Simulation summary

VTe5 in Cmcm, orthorhombic by r2SCAN+rVV10 → elastic constant (C44) 0.4 GPa, elastic constant (C55) 32.4 GPa, elastic constant (C66) 6.9 GPa
Ba2In2O5 in Ima2, orthorhombic by r2SCAN → distance to the next valence band 0.50 eV